Calculated properties

GGA-PBEsol gives indium copper oxide (InCuO) (P21/m) a cell volume V (Z = 4) of 198.0 Å³ and a volume per atom of 16.50 Å³. MEAM (force field) predicts that hcp yttrium has a unit cell volume of 66.35 Å³ and a number of atoms in the cell of 2. vdW-DF3-opt2 gives Th2CTe (R-3m) a unit-cell volume (hexagonal axes, 12 atoms) of 293.9 Å³ and a volume per atom of 24.49 Å³. r2SCAN+rVV10 predicts that Ti2Te2Se (R-3m) has a cell volume (hexagonal axes, Z = 3) of 351.4 Å³. GGA-PBEsol gives Pb3Au2O5F2 (I4/mmm) a conventional cell volume (Z = 2) of 368.6 Å³. GGA-PBE gives praseodymium nickel tin silicide (PrNi6Sn4Si2) (P6/mmm) a cell volume V (13 atoms) of 207.5 Å³. r2SCAN+rVV10 predicts that CaOF (C2/m) has a unit-cell volume of 154.8 Å³ and a number of atoms in the cell of 12. PET-OMat-S (machine-learned potential) predicts that Pd2Ga3 intermetallic (P63/mmc) has a unit cell volume (Z = 2) of 177.7 Å³ and a volume per atom of 17.77 Å³. r²SCAN gives rubidium zirconium fluoride (Rb3ZrF7) (P4/mbm) a volume of the unit cell (Z = 2) of 415.8 Å³. GGA-PBE predicts that niobium tungsten titanium oxide (NbWTi2O8) (Immm) has a unit-cell volume (24 atoms) of 268.2 Å³. HSE gives Pt4SeS3O16 (Imm2) a unit cell volume of 560.8 Å³, a number of atoms in the cell of 48 and a volume per atom of 11.68 Å³. PBE+rVV10L gives ordered Ti0.5Zr0.5Se2 (Imma) a unit cell volume (24 atoms) of 574.3 Å³ and a volume per atom of 23.93 Å³. r²SCAN gives L11 PtCu a volume of the unit cell (hexagonal axes) of 81.92 Å³ and a number of formula units Z of 3. r2SCAN+U predicts that zinc manganese oxide (ZnMn4O5) (I-4m2) has a cell volume (20 atoms) of 258.4 Å³. r2SCAN+D4 predicts that Hg2TeCl3 (P21/c) has a conventional cell volume (24 atoms) of 679.2 Å³. PET-OMat-S (machine-learned potential) predicts that magnesium cadmium zinc sulfide (MgCdZn2S4) (Cm) has a volume of the conventional unit cell (16 atoms) of 356.9 Å³. r²SCAN predicts that HgF (dimercury difluoride) (I4/mmm) has a unit cell volume (8 atoms) of 148.0 Å³. GGA-PBEsol predicts that Ba5N2S2 (C2/m) has a unit cell volume (18 atoms) of 517.0 Å³. r²SCAN predicts that lanthanum cobalt boride (LaCo4B) (P6/mmm) has a volume of the unit cell of 156.0 Å³ and a number of atoms in the cell of 12. r²SCAN predicts that indium germanide (InGe2) (P-3) has a volume of the conventional unit cell of 1769 Å³ and a number of formula units Z of 24. SevenNet-0 (machine-learned potential) predicts that cadmium strontium manganese oxide (CdSr2MnO5) (Immm) (remark: not the ground state) has a cell volume (18 atoms) of 251.6 Å³. SevenNet-0 (machine-learned potential) gives Sc4RuAg2Ga intermetallic (R-3m) a unit cell volume (hexagonal axes) of 458.1 Å³, a number of formula units Z of 3 and a volume per atom of 19.09 Å³. r²SCAN predicts that wolframite-type gallium orthotantalate has a volume of the unit cell of 127.2 Å³, a number of atoms in the cell of 12 and a volume per atom of 10.60 Å³. GGA-PBEsol gives molybdenum manganese gallium carbide (Mo3MnGa2C2) (P3m1) a cell volume (Z = 1) of 99.30 Å³ and a volume per atom of 12.41 Å³.